Computed values

compound; space group; theory; result
strontium zirconium titanium oxide Sr2ZrTiO6; #225; DFT (PBEsol); "cell volume V 515.4 Å³; number of formula units Z 4; volume per atom 12.89 Å³"
lead bromochloride; #216; DFT (r2SCAN); "cell volume V 372.8 Å³; number of atoms in the cell 12"
Hg6S3SeTe2; #8; Stillinger-Weber (force field); "cell volume V 676.9 Å³; number of atoms in the cell 24; volume per atom 28.20 Å³"
zincblende gallium phosphide; #216; rSCAN; "cell volume V (8 atoms) 164.3 Å³; volume per atom 20.54 Å³"
WOF2; #87; r2SCAN+U; "cell volume V 243.0 Å³; number of formula units Z 4"
PtCu4Ni2 intermetallic; #2; hybrid DFT (HSE06); "cell volume V 84.13 Å³; number of atoms in the cell 7"
MgLiSn intermetallic; #216; SevenNet-0 (machine-learned potential); "cell volume V 266.0 Å³; number of atoms in the cell 12; volume per atom 22.16 Å³"
zirconium hafnium nitride ZrHf2N4; #6; PET-OMat-S (machine-learned potential); "cell volume V (14 atoms) 225.8 Å³; volume per atom 16.13 Å³"
Mg3LiAg2; P4/mmm; SevenNet-0 (machine-learned potential); cell volume V (Z = 1) 115.2 Å³
Nd2CuO4; I4/mmm; DFT-LDA; "cell volume V 172.4 Å³; number of formula units Z 2"
strontium lanthanum iron oxide Sr2LaFe3O9; #164; SevenNet-l3i5 (machine-learned potential); "cell volume V (15 atoms) 180.4 Å³; volume per atom 12.03 Å³"
PdPb2 intermetallic; #140; B3LYP; cell volume V (Z = 4) 303.2 Å³
GeYSbS4; #119; DFT (PBEsol); "cell volume V 314.4 Å³; number of formula units Z 2"
Zr2N2S; P-3m1; hybrid DFT (HSE06); cell volume V (Z = 1) 72.11 Å³
Sr2MgZnN; P4/mmm; DFT (r2SCAN); cell volume V (Z = 1) 120.2 Å³
CuMnF4; I4/mcm; DFT (r2SCAN); cell volume V (24 atoms) 268.1 Å³
La6Si2O3N6; #2; r2SCAN+rVV10; "cell volume V 256.4 Å³; number of atoms in the cell 17"
Na2Ir(OH)6; P-1; r2SCAN+rVV10; "cell volume V 133.0 Å³; number of formula units Z 1"
MnCu4Sn intermetallic; #160; DFT (r2SCAN); "cell volume V (hexagonal axes) 248.9 Å³; number of atoms in the cell 18"
osmium boride Os2B3; #194; DFT (PBEsol); "cell volume V 94.70 Å³; number of formula units Z 2"
gallium indium nitride GaInN2; #166; RPBE; "cell volume V (hexagonal axes) 139.0 Å³; number of formula units Z 3"
lithium calcium germanate; #121; hybrid DFT (HSE06); "cell volume V 174.1 Å³; number of atoms in the cell 16"
SnSi2Ge3; #156; DFT (r2SCAN); cell volume V (6 atoms) 142.3 Å³
Fe2Co; P-3m1; DFT (PBEsol); "cell volume V 66.08 Å³; number of formula units Z 2"